* CrSiO₃ (space group Pmma, no. 51), up-up-down magnetic order: rev-vdW-DF2 average nearest-neighbour interatomic distance 1.712 Å
* Y₃ScGa₄O₁₂ (space group Pm, no. 6), cell parameters taken from Y₃ScAl₄O₁₂: HSE06 average nearest-neighbour interatomic distance 1.971 Å, mean bond length between the Ga site and its 6 nearest neighbours 1.934 Å
* Ag₂Co₈Ni (space group C2/m, no. 12), cell parameters taken from Rh₂Co₈Ni: r2SCAN average nearest-neighbour interatomic distance 2.396 Å, mean bond length between the Ag site and its 12 nearest neighbours 2.620 Å
* GaTaO₄(010) surface (space group Pna2₁, no. 33), slab thickness = 9.3 Å: r2SCAN average nearest-neighbour interatomic distance 1.895 Å, height difference between the highest and lowest nuclei in the film 9.102 Å, shortest interatomic distance d_min 1.811 Å
* RuPd3 (space group Pm-3m), on the lattice of FePd3: r2SCAN average nearest-neighbour interatomic distance 2.732 Å, mean bond length between the Ru site and its 12 nearest neighbours 2.732 Å
* Cr2TeO6, (001) film, about 9 Å thick, with Se for the outermost O: PBEsol average nearest-neighbour interatomic distance 2.003 Å, out-of-plane distance between the outermost atoms 11.47 Å, nearest-neighbour distance from a substitution site to the rest of the slab 2.373 Å
* rhombohedral graphite (C), +1.12% [11̄00]/[112̄0] shear strain: r²SCAN+rVV10 average nearest-neighbour interatomic distance 1.413 Å, shortest center-to-vertex distance in the C coordination polyhedron 1.413 Å, longest C–neighbour distance in the first coordination sphere 1.422 Å
* corundum-type Mg₄Ta₂O₉ (space group P3̄c1, no. 165), (112̄0) in-plane biaxial strain of +3%, no out-of-plane cell relaxation: PBEsol average nearest-neighbour interatomic distance 1.989 Å, shortest center-to-vertex distance in the O coordination polyhedron 1.913 Å, longest O–neighbour distance in the first coordination sphere 2.265 Å
* MnFe₃PtNi₃ (space group Cm, no. 8), +1.2% [010]/[001] shear strain: PBEsol (remark: not the ground state) average nearest-neighbour interatomic distance 2.478 Å, shortest center-to-vertex distance in the Fe coordination polyhedron 2.429 Å, longest Fe–neighbour distance in the first coordination sphere 2.622 Å
* NiCo₃Ge₃Si (space group R3, no. 146), (101̄0) in-plane biaxial strain of -2.4%, no out-of-plane cell relaxation: r2SCAN average nearest-neighbour interatomic distance 2.321 Å, shortest center-to-vertex distance in the Ge coordination polyhedron 2.330 Å, longest Ge–neighbour distance in the first coordination sphere 2.843 Å
* TaRuNiCu (space group Pmmm), -2.4% biaxial strain in the (001) plane, other dimensions held: r2SCAN average nearest-neighbour interatomic distance 2.517 Å, shortest center-to-vertex distance in the Cu coordination polyhedron 2.517 Å, longest Cu–neighbour distance in the first coordination sphere 2.714 Å
* VCu₂(101̄0) surface (space group P6/mmm, no. 191), slab thickness = 7.2 Å: r2SCAN average nearest-neighbour interatomic distance 2.390 Å, height difference between the highest and lowest nuclei in the film 5.973 Å, shortest interatomic distance d_min 2.385 Å
* Pd5Ni (space group C2/m), on the lattice of Pd5Au: PBEsol average nearest-neighbour interatomic distance 2.742 Å, mean bond length between the Ni site and its 12 nearest neighbours 2.760 Å
* Hf₃Zr₂CN₄(110) surface (space group I4mm, no. 107), slab thickness = 4.5 Å: PBEsol average nearest-neighbour interatomic distance 2.194 Å, height difference between the highest and lowest nuclei in the film 2.373 Å, shortest interatomic distance d_min 2.157 Å
* Ta₂Hf₂MoP₅ (space group P6̄m2, no. 187), cell parameters taken from Ta₂Nb₂MoP₅: r2SCAN average nearest-neighbour interatomic distance 2.494 Å, mean bond length between the Hf site and its 6 nearest neighbours 2.583 Å
* IrNiAg₃Pt₂ (space group Cm, no. 8), cell parameters taken from IrNiCu₂Ag₃: r2SCAN average nearest-neighbour interatomic distance 2.598 Å, mean first-shell distance at the Pt site 2.695 Å
* Sn₇S₂Se₂Te₃ (space group C2/m, no. 12), +3% [100] uniaxial strain, lateral dimensions fixed: PBEsol average nearest-neighbour interatomic distance 2.942 Å, shortest center-to-vertex distance in the Sn coordination polyhedron 2.853 Å, longest Sn–neighbour distance in the first coordination sphere 3.432 Å
* Sr₃ZnN₂O (space group P4/mmm, no. 123), cell parameters taken from Ba₃ZnN₂O: r2SCAN average nearest-neighbour interatomic distance 2.255 Å, mean first-shell distance at the Sr site 2.831 Å
* NaAlAsH (space group P6₃mc, no. 186), cell parameters taken from NaAlPH: HSE06 average nearest-neighbour interatomic distance 2.020 Å, mean bond length between the As site and its 3 nearest neighbours 2.396 Å
* InAl₃P₂SbAs (space group Cm, no. 8), (100) in-plane biaxial strain of +2%, no out-of-plane cell relaxation: HSE06 average nearest-neighbour interatomic distance 2.458 Å, shortest center-to-vertex distance in the As coordination polyhedron 2.480 Å, longest As–neighbour distance in the first coordination sphere 2.509 Å
* Co₅Pd(110) surface (space group P4/mmm, no. 123), slab thickness = 3.6 Å: PBEsol average nearest-neighbour interatomic distance 2.331 Å, height difference between the highest and lowest nuclei in the film 2.013 Å, shortest interatomic distance d_min 2.281 Å
* HfZrSn (space group P-62m), (10-10) surface, 20.0 Å film: r2SCAN average nearest-neighbour interatomic distance 2.912 Å, height difference between the highest and lowest nuclei in the film 18.30 Å, shortest interatomic distance d_min 2.807 Å
* scheelite LiYF₄(001) surface, slab thickness = 5.3 Å: HSE06 average nearest-neighbour interatomic distance 1.974 Å, height difference between the highest and lowest nuclei in the film 4.499 Å, shortest interatomic distance d_min 1.938 Å
* AuAg₄In(100) surface (space group Cmmm, no. 65), slab thickness = 4.1 Å: r2SCAN average nearest-neighbour interatomic distance 2.839 Å, height difference between the highest and lowest nuclei in the film 2.727 Å, shortest interatomic distance d_min 2.798 Å